Computed values

Formula; Space group; System; Theory; Remark; Seebeck coefficient at 600 K (doping 1e+18 per cm³) [μV/K]; Seebeck coefficient at 600 K (doping 1e+19 per cm³) [μV/K]; Seebeck coefficient at 600 K (doping 1e+20 per cm³) [μV/K]; Seebeck coefficient at 600 K (doping 1e+21 per cm³) [μV/K]
Ca3Ge2As4; P21/c; electrons; HSE; -; -622; -424; -231; -59
Ga2Te3; Cc, No. 9; n-type carriers; HSE06 + SOC; -; -582; -386; -209; -89
Sn2O(CN2); Pccn, No. 56; n-type carriers; r2SCAN + SOC; -; -571; -374; -193; -75
BaMgF4; Cmc21; holes; HSE06 + SOC; The holes are so heavy that they may hop rather than move in bands, which the calculation assumes; 899; 701; 502; 304